DFT results

| Compound | Space group | Method | Total spin moment [μB/formula unit] |
|---|---|---|---|
| ZrIr4Zn | P4/mmm | r²SCAN | 0.00 |